First-principles data

compound	space group	case	theory	remark	result
CoPtSi4	P4/mmm	at 6 GPa	BEEF-vdW	-	DOS within ~0.2 eV of EF 0.212 states/eV per atom
rhombohedral Cd4 Mg1 Te5	R3m	-	r2SCAN and r2SCAN+rVV10	signs depend on the cell's orientation	Pockels tensor component r33 4.98 pm/V; Pockels tensor component r22 -4.17 pm/V; Pockels tensor component r13 -2.86 pm/V; Pockels tensor component r51 -2.82 pm/V
BaGeSe3	Cmce	-	r2SCAN+rVV10	-	mean on-site force constant Φii of Ba 45 N/m; mean on-site force constant Φii of Ge 214 N/m; mean on-site force constant Φii of Se 103 N/m
tetragonal Au1 Pd2	I4/mmm	neutral boron interstitial, 27-atom cell, Pd-rich	PET-OMAD-S (machine-learned potential)	-	ΔEf -1.03 eV
chromium(110)/niobium monoboride (010) (CrB structure) interface	-	-	r2SCAN+rVV10	-	interfacial cleavage energy 4.15 J m-2; work of adhesion (capped at twice the metal surface energy) 4.15 J m-2; contact angle 71 deg; vertical distance across the interface 2.35 Å
triclinic Fe2 S5 Sb1 Sc1	P-1	-	r2SCAN+rVV10	-	enthalpy of formation -0.92 eV per atom
monoclinic C3 S2 Te1 Y6	C2/m	-	DFT-r2SCAN	-	enthalpy of formation -1.35 eV per atom
In0.9375Ga0.0625P/aluminum arsenide interface, strained to AlAs (001)	-	-	HSE06 with spin–orbit coupling	-	conduction band offset ΔEc (positive if lower in the first layer) 0.324 eV; valence band offset ΔEv (positive if lower in the second layer) 0.217 eV; theoretical band gap of the first layer 1.45 eV; theoretical band gap of the second layer 1.99 eV
orthorhombic Ca3 Co1 N3	Cmcm	-	DFT-r2SCAN	-	electron DOS effective mass 2.2 m₀; Nc at 300 K 8.1e+19 per cm³; separation between the lowest conduction band and the next one of the same spin 0.20 eV; effective hole mass 2.6 m₀; hole DOS effective mass 5.9 m₀; effective density of states in the valence band at 300 K 3.6e+20 per cm³
tetragonal Cd4 S1 Se2 Te1	I-42m	-	r2SCAN+rVV10 shifted to the HSE06 gap	-	theoretical E_onset − Eg 0.07 eV; direct absorption edge (α = 10 μm⁻¹) 2.94 eV; linear absorption coefficient (direct transitions, 589 nm) 5.1 per μm; maximum theoretical PV efficiency for a 0.5-micrometer-thick absorber (direct absorption only) 28.6 %
monoclinic Au3 Bi2 Cs3	P21/m	(10-1)-oriented surface	DFT-r2SCAN	-	surface energy σ 0.16 J m-2
tetragonal Fe1 Mn2 Ti3	P4/mmm	-	DFT-PBEsol	-	DOS within ~0.2 eV of EF 0.850 states/eV per atom; spin polarization around the Fermi energy -31.19 %; Voigt–Reuss–Hill shear modulus 78.29 GPa; Hill-averaged Young's modulus 206.4 GPa; elastic constant C11 344.6 GPa; elastic constant C12 114.6 GPa
K2H6CoP2O8	C2/m	-	AM05	-	maximum local spin moment 2.605 μ_B
tetragonal F1 Na5 Nd4 O16 Si4	I-4	substitutional magnesium on the sodium site, site 8g at 0.09 0.39 0.48	r2SCAN with HSE06 band edges	further charges may be stable	unpaired-spin count for q = +1 0.00; unpaired-spin count for q = 0 1
tetragonal Ga2 La1 Ni1 Rh1	P4/nmm	-	DFT-r2SCAN	-	DOS at the Fermi level 0.47 per eV per atom
rhombohedral Ca1 Nd6 Sc7 Te14	R-3	wavelength: 633, thickness: 10	DFT-r2SCAN	-	color coordinate b* -13; chroma C* 24; solar absorptivity of a planar surface 52 %; visible light transmission (VLT) at 10 nm film thickness 78 %; width of the energy window where the principal components of Re ε differ in sign 0.00 eV; reflectivity difference ΔR between polarisations at λ = 633 nm 2 points
cubic Ca1 Pt4 Sn1	F-43m	-	DFT-r2SCAN	-	interband contribution to ε2 at 3 eV 14; interband contribution to ε2 at 5 eV 9.6
KHS4	P-1	-	r2SCAN+rVV10	-	electron band mass 0.80 m₀
TiSn6F16	C2/c	-	DFT-HSE06	-	optical dielectric constant 3.13; refr. index 1.77; Δn 0.054; sub-bandgap reflectance 0.077; electronic polarizability volume 36.4 Å³ per formula unit
orthorhombic perovskite ScVO3	-	-	r2SCAN+DMFT at 600 K with no U on the anions, paramagnetic, from the conductivity under 0.5 eV	as a metal, which may be false	ħω_p (DMFT, σ(ω) integrated from 0 to 0.5 eV) 0.63 eV
C10H8N2O8Se2V2	P-1	-	r2SCAN+rVV10	-	minimum H–C interatomic distance 1.08 Å; minimum N–C interatomic distance 1.34 Å; dNN(C–C) 1.38 Å; minimum V–O interatomic distance 1.59 Å; minimum O–Se interatomic distance 1.70 Å
monoclinic Mo2 Ni1 O6	C2/m	-	r2SCAN+U	-	enthalpy of formation -1.74 eV per atom
orthorhombic Ni2 Te1 Y6	Immm	-	DFT-r2SCAN	-	interband contribution to ε2 at 0.5 eV 72; interband contribution to ε2 at 0.75 eV 48; interband contribution to ε2 at 1 eV 36; interband contribution to ε2 at 1.25 eV 24; interband contribution to ε2 at 1.5 eV 19; interband contribution to ε2 at 2 eV 14
cubic Ge4 Ni1 Pt3 Ti4	P-43m	-	PET-OMAD-S (machine-learned potential)	-	mean atomic volume 16.6 Å³ per atom
rhombohedral Cs1 Pt2 Se3	R-3m	-	r2SCAN+rVV10	-	splitting of the top two valence bands 0.06 eV
tetragonal C1 N1 Ti2	P4/mmm	neutral missing nitrogen atom, N-rich	DFT-r2SCAN	-	unrelaxed formation energy E_f 3.69 eV; change in total magnetic moment 0.0 μ_B
orthorhombic Hf1 P1 V1	Pnma	(100)-oriented surface, terminated by P over V	DFT-r2SCAN	-	mean in-plane tensile surface stress 2.3 N/m
Rh3PtGa2	P2/m	+3% biaxial strain in the (001) plane, other dimensions held	DFT-r2SCAN	-	lowest optical-branch frequency at the BZ center (negative for an imaginary mode) 53.85 cm^-1
MgAgIn	I4mm	-	DFT-r2SCAN	-	minimum Mg–In interatomic distance 2.90 Å; minimum Ag–In interatomic distance 2.97 Å
tetragonal Au4 Ca2 Ge3 Zn1	P-4m2	-	DFT-r2SCAN	-	Fermi-level DOS projected onto Ca 3d orbitals (per eV per Ca atom) 0.39; Fermi-level DOS projected onto Au 5d orbitals (per eV per Au atom) 0.12; Fermi-level DOS projected onto Zn 3d orbitals (per eV per Zn atom) 0.007; Fermi-level DOS projected onto Ge 4s orbitals (per eV per Ge atom) 0.049; Fermi-level DOS projected onto Ge 4p orbitals (per eV per Ge atom) 0.51
monoclinic potassium tetrachloroaurate(III)	P21/c	-	r2SCAN with spin–orbit coupling	The undoped crystal's own electrons and holes change the coefficient by 10 μV/K or more up to 10¹⁸ per cm³ at 900 K, and the second set's often at heavier doping and lower temperature too. Those values hang on the gap, and on giving electrons and holes the same relaxation time. r2SCAN usually makes a gap too narrow. HSE06 gives these bands a gap of 2.59 eV; The holes are so heavy that they may hop rather than move in bands, which the calculation assumes	undoped electrical conductivity over relaxation time at 900 K 0.00044 ×10¹⁸ per Ω m s
ilmenite-type cadmium metastannate	-	substitutional ruthenium on the cadmium site, 1 in 8	DFT-r2SCAN	-	total spin moment per cell 0.073 μ_B; maximum local spin moment 0.074 μ_B